Calculated properties

- Li6O9Si2Ti (Cmc2_1): an optimally tuned hybrid calculated band gap 6.96 eV
- lutetium sesquitelluride (Lu2Te3) (R-3m): HSE06+D3 volume 31.0 Å³ per atom
- AgNSc3 (Pm-3m): PBEsol bulk modulus 115 GPa
- Br5Fr2Tl (P4/mmm): r2SCAN+rVV10 net moment 0.00 μB per atom